Formula, Symmetry, Case, Functional, Result
Ca2Zn2In, "Cmmm, no. 65", -, r2SCAN meta-GGA, absolute value of the nuclear quadrupole coupling constant of zinc 18.9 MHz; highest nuclear quadrupole resonance frequency of zinc 5.49 MHz; In-site Vzz 9.58 ×10²¹ V/m²; electric field gradient asymmetry η at the indium nucleus 0.91; absolute value of the nuclear quadrupole coupling constant of indium 179 MHz; highest nuclear quadrupole resonance frequency of indium 27.7 MHz
rock-salt PbSe, -, electrons, HSE06 with spin–orbit coupling, absolute Seebeck coefficient S(T = 900 K) at doping level N = 1e+18 cm⁻³ -24 μV K⁻¹; absolute Seebeck coefficient S(T = 900 K) at doping level N = 1e+19 cm⁻³ -145 μV K⁻¹; absolute Seebeck coefficient S(T = 900 K) at doping level N = 1e+20 cm⁻³ -137 μV K⁻¹
Na2CaZrSi2O7F2, "P2_1/c, no. 14", -, r2SCAN meta-GGA, hole effective mass along [100] 10 m0; effective hole mass parallel to b 13 m0; hole mass parallel to the c-axis 22 m0
RhBiSb, "P2_1/c, no. 14", -, r2SCAN meta-GGA, density of states at the Fermi level with spin-orbit coupling 0.32 per eV per atom
FeB-type ZrGe(100), -, "outermost layer Zr, subsurface Ge", r2SCAN meta-GGA, surface energy per unit area 2.15 J/m²
pseudowollastonite (CaSiO3), "C2/c, no. 15", -, r²SCAN shifted to the HSE06 gap, direct absorption onset at α = 1 μm⁻¹ 7.25 eV; theoretical absorption onset relative to the band gap 0.71 eV; direct absorption onset at α = 10 μm⁻¹ 8.05 eV; 589 nm absorption coefficient due to k-conserving transitions 0.00 per μm; ideal solar cell efficiency for a 0.5 μm thick absorber with direct absorption only 0.0 %
Zr2CrIr2CuAl2, "P-4m2, no. 115", -, r2SCAN meta-GGA, Zr-site Vzz -1.96 ×10²¹ V/m²; electric field gradient asymmetry η at the zirconium nucleus 0.24; absolute value of the nuclear quadrupole coupling constant of zirconium 8.34 MHz; highest nuclear quadrupole resonance frequency of zirconium 2.47 MHz; Cr-site Vzz -0.69 ×10²¹ V/m²; electric field gradient asymmetry η at the chromium nucleus 0.00
SiBiP, "Cc, no. 9", -, r²SCAN+rVV10, N(EF) 0.14 per eV per atom
Ni3GeTe2, "P6_3/mmc, no. 194", -, HSE06+D3(BJ), density of states within about 0.4 eV of the Fermi energy 0.399 states/eV per atom
PdGaCrO6, "P4_2nm, no. 102", absolute temperature 600 K, r2SCAN meta-GGA, third- to second-order force ratio F3/F2 in percent at classical thermal displacements 19; percentage contribution of four-phonon processes to the scattering of heat-carrying phonons 9; coherence contribution to lattice thermal conductivity in percent 10
WMo2O8, "P-3m1, no. 164", "sheet, 2 monolayers", DFT-LDA, cleaving energy 0.57 J/m²
stannite-type CuZn2GaS4, -, "point defect H_i, growth conditions most conducive to defect formation", r²SCAN with HSE06 band edges, energy of defect formation with the Fermi level at the gap centre 1.98 eV